First-principles data

BaScHg₂Al₂ (space group P3̄m1) by DFT (PBEsol) -> conventional cell volume (6 atoms) 146.6 Å³, volume per atom 24.43 Å³
MgNi₂O₄ (space group I4₁/amd) by r2SCAN meta-GGA -> conventional cell volume 276.9 Å³, number of formula units Z 4, volume per atom 9.890 Å³
CaHfNi₂C₂ (space group P4̄m2) by DFT-LDA -> conventional cell volume 81.66 Å³, number of atoms in the cell 6
Al₅P₄Sb (space group R3m) by GFN1-xTB (tight binding) -> conventional cell volume (hexagonal axes) 661.2 Å³, number of formula units Z 3
Ca₂CrSbO₆ (space group C2/m) by HSE06 hybrid DFT -> conventional cell volume 229.6 Å³, number of formula units Z 2
GeSi2N4 (space group R3m) by MACE-MPA-0 (machine-learned potential) -> conventional cell volume (hexagonal axes, Z = 6) 376.2 Å³, volume per atom 8.957 Å³
In2GeSe5 (space group Cmce) by r2SCAN+rVV10 -> conventional cell volume (Z = 8) 1803 Å³
GaTaO₄ (space group I4₁md) by HSE06 hybrid DFT -> conventional cell volume (24 atoms) 260.8 Å³
MgCu2O3 (space group Pmmn) by MACE-MPA-0 (machine-learned potential) -> conventional cell volume (Z = 2) 124.6 Å³
AlGaSnI₆ (space group R3) by r2SCAN+D3(BJ) -> conventional cell volume (hexagonal axes, 27 atoms) 1107 Å³
EuH₂ (space group Pnma) by r2SCAN meta-GGA -> conventional cell volume (12 atoms) 159.2 Å³
Re2CoGa (space group Fm-3m) by DFT (PBEsol) -> conventional cell volume 210.2 Å³, number of atoms in the cell 16